Computed values

When Ca2Os2I (space group P63/mmc) is calculated with r²SCAN+rVV10, the shortest Os–Os distance is 2.40 Å, the distance between the nearest calcium and osmium atoms is 3.09 Å and the distance between the nearest calcium and iodine atoms is 3.35 Å. We ran r²SCAN+rVV10 on C9H12N4O (space group P-1) and found that its effective mass of electrons is 2.80 m₀. When Mg4ZnHgO6 (space group C2/m) is calculated with PBEsol, the Debye temperature (elastic) is 513.6 K. When the (1 0 0) surface plane of orthorhombic TbVO3 (space group Pnma) (terminated by 2 O, with Tb beneath, from the bulk band edges) is calculated with r²SCAN+U (remark: 4f levels left out), the valence band maximum below the vacuum level is 4.15 eV. When trigonal Sn2Sb2Te5 (space group P-3m1) is calculated with r²SCAN+rVV10 shifted to the HSE06 gap, the long-wavelength limit of the optical refractive index n∞ is 6.74, the electronic dielectric constant is 45.4, the index of refraction at 589 nm is 3.84, the long-wavelength birefringence is 0.486, the birefringence at a wavelength of 589 nm is 0.430 and the optical absorption edge at 1 μm⁻¹ (direct transitions only) is 0.54 eV. We ran r2SCAN on rhombohedral Rh4Zn3In (space group R-3m) and found that its ρλ product along the least favorable axis is 11.4 ×10⁻¹⁶ Ω m². We ran SCAN+rVV10 on tetragonal Ag2BaSrSb2 (space group P-4m2) and found that its effective mass of electrons is 0.08 m₀. When a Sc3Si5/indium arsenide (110) stack is calculated with r2SCAN, the interfacial energy is -0.07 J/m^2.